Simulation summary

NbMoN2 in P-3m1, no. 164 by DFT-PBE => unit cell volume (Z = 1) 41.88 Å³
SrGa2O4 in P2_1/c, no. 14 by hybrid DFT (HSE06) => unit cell volume 810.3 Å³, number of formula units Z 8
rh-In2O3 by PBEsol+D3 => conventional cell volume (hexagonal axes) 377.1 Å³, number of formula units Z 6, volume per atom 12.57 Å³
SrHg in Pm-3m, no. 221 by DFT (r2SCAN) => unit cell volume 62.80 Å³, number of atoms in the cell 2
TiCl2 in Fm-3m by DFT-PBEsol => cell volume V 229.3 Å³, number of atoms in the cell 12, volume per atom 19.11 Å³
K2Ge2Cl3Br3 in P-4m2, no. 115 by PET-OMAD-S (machine-learned potential) => unit-cell volume 297.1 Å³, number of formula units Z 1
GeAs4Te7 in P3m1, no. 156 by optB86b-vdW => volume of the conventional unit cell (Z = 1) 333.6 Å³
MoPtTi in Cmmm, no. 65 by HISS+SOC => volume of the conventional unit cell (12 atoms) 182.7 Å³
BaCu2O4 in C2/m, no. 12 by DFT (r2SCAN) => volume of the unit cell (Z = 6) 659.8 Å³
ordered Zr0.5Ti0.5Au4 in P4/m, no. 83 by hybrid DFT (HSE06) => unit-cell volume 174.3 Å³, number of atoms in the cell 10
Ru2Co3PtAl2 in Pmmm by DFT-PBEsol (remark: doubtful: it relaxed to a cell whose proportions differ from the given one's by over 8%) => unit cell volume 98.32 Å³, number of atoms in the cell 8, volume per atom 12.29 Å³
CaBePF in P4/nmm, no. 129 by hybrid DFT (HSE06) => cell volume (Z = 2) 117.0 Å³
Be2LiGaSe4 in I-42m, no. 121 by hybrid DFT (HSE06) => conventional cell volume (16 atoms) 315.8 Å³, volume per atom 19.74 Å³
ZrTiPSe2 in P2/m, no. 10 by rVV10 => unit cell volume (10 atoms) 213.3 Å³
MgCd2ZnTe4 in P3m1, no. 156 by SevenNet-l3i5 (machine-learned potential) => unit cell volume 274.3 Å³, number of formula units Z 1
LiMgF3 in Cmcm by DFT (r2SCAN) => conventional cell volume 194.2 Å³, number of atoms in the cell 20, volume per atom 9.710 Å³